Simulation summary

| Crystal | Symmetry | Case | Method | Result |
|---|---|---|---|---|
| sodium iron fluoride Na5FeF8 | Cmmm, No. 65 | - | r2SCAN+U | E_form -2.9 eV atom⁻¹ |
| sodium vanadium telluride Na2VTe2 | R-3m, No. 166 | - | HSE06+D3 | mean atomic volume 25 Å3/atom |
| zinc tantalum oxide Zn2Ta2O7 | C2/m, No. 12 | hole-type charge carriers | HSE06 with spin–orbit coupling | largest ratio of power factor to scattering time at 300 K 16 ×10¹⁰ W/(m K² s); largest ratio of power factor to scattering time at 600 K 32 ×10¹⁰ W/(m K² s); largest ratio of power factor to scattering time at 900 K 40 ×10¹⁰ W/(m K² s) |
| CrKP2Se3S4 | C2, No. 5 | - | r2SCAN+rVV10 | mh* along [101] 0.48 m0; hole mass along the b-axis 37 m0 |